{"formula": "Li2GaO2F", "sg": "P-3m1", "xc": "PET-OMAD-S (machine-learned potential)", "frequency of the lowest Γ-point optical mode (negative values denote imaginary frequencies) [cm^-1]": 124.1, "Tr(κL)/3 at 300 K [W/(m K)]": 7.300, "lattice thermal conductivity perpendicular to the c axis at 300 K [W/(m K)]": 9.097, "lattice thermal conductivity parallel to c (300 K) [W/(m K)]": 3.706, "average κL at 300 K (isotopically pure) [W/(m K)]": 7.345}
{"formula": "YZr2Sn", "sg": "Cmcm", "xc": "r2SCAN meta-GGA", "color coordinate L*": 78, "CIELAB red-green coordinate a*": -4, "b*": 4, "chroma in the CIE L*a*b* colour space": 5}
{"formula": "Ni6GeTe2", "sg": "I4mm", "xc": "r2SCAN meta-GGA", "electric field gradient Vzz at Ge [×10²¹ V/m²]": -2.38, "asymmetry parameter of the electric field gradient at Ge": 0.00, "modulus of the germanium nuclear quadrupole coupling e²Qq/h [MHz]": 11.3, "frequency of the uppermost Ge NQR line [MHz]": 1.88}
{"formula": "UPdGe", "sg": "Pnma", "xc": "r2SCAN meta-GGA", "size of the spin moment per uranium atom with spin-orbit interaction included [μB]": 2.20}
{"formula": "Gd2V2O7", "sg": "C2", "xc": "r2SCAN+U", "electron effective mass along an axis tilted 24 degrees from [101] [m_0]": 4.0, "electron effective mass me* along the b direction [m_0]": 5.5, "electron effective mass along an axis tilted 7 degrees from [10−1] [m_0]": 6.2}
{"formula": "SrCO3 (strontium carbonate)", "sg": "P21/m", "measured": "SrCO3 (strontianite, Pnma): bulk modulus 58 GPa (isothermal, pressure derivative assumed 4, DAC compression)", "xc": "r2SCAN meta-GGA", "hydrostatic pressure coefficient of the energy gap [meV/GPa]": 5.7, "theoretical V(dE_g/dV) [eV]": -0.31, "bulk modulus under hydrostatic loading [GPa]": 54.4}
{"formula": "zircon (ZrSiO4)", "case": "vacancy–hydrogen complex (V_O–H_i)", "xc": "HSE06 hybrid DFT", "remark": "the atom fills the vacancy", "complex binding energy for Fermi energy at mid-gap (> 0 is attractive) [eV]": 1.72}
{"formula": "PbAt2", "sg": "P63mc", "xc": "r2SCAN shifted to the HSE06 gap with spin–orbit coupling", "ordinary refractive index at 589 nm": 3.57, "real part of the refractive index for E ∥ c at 589 nm": 3.74}
{"formula": "tetragonal Pt2Si(100)/monoclinic ZrO2(111)", "xc": "r2SCAN+rVV10", "remark": "this method failed a lab check: work of separation", "interfacial work of separation [J/m^2]": 1.47}
{"formula": "MgHg2CdTe4", "sg": "I-42m", "case": "Li on Cd's site", "xc": "HSE06 hybrid DFT", "remark": "further charges may be stable", "(+/-) level relative to the valence band maximum [eV]": 0.13, "(+/-) level's depth below the conduction band minimum [eV]": 0.98}
{"formula": "GaAlSb2", "sg": "R3m", "case": "vanadium incorporated on the gallium sublattice", "xc": "r2SCAN, against HSE06's band edges", "energy of the defect's acceptor level (E_VBM = 0) [eV]": 0.87, "depth of the defect's deepest level from the nearer band edge [eV]": 0.12}
{"formula": "ThPdPH", "sg": "P-6m2", "xc": "r2SCAN meta-GGA", "DOS at EF with SOC [per eV per atom]": 0.14}
{"formula": "Sn5Si2C", "sg": "P3m1", "case": "at 8 GPa", "xc": "r2SCAN meta-GGA", "ΔV/V0 [%]": -10.21}
{"formula": "Mg5PdSn", "sg": "P4/mmm", "xc": "r2SCAN meta-GGA", "color coordinate L*": 79, "CIELAB red-green coordinate a*": 0.00, "b*": -9, "chroma in the CIE L*a*b* colour space": 9}
{"formula": "LiTiHf2O6", "sg": "I4/m", "xc": "r2SCAN+SOC", "density of electronic states g(E) within roughly 0.2 eV on either side of the Fermi level [states/eV per atom]": 0.361}
{"formula": "CaHf2P3", "sg": "P63/mmc", "xc": "r2SCAN meta-GGA", "average volume per atom [Å³ per atom]": 20.0}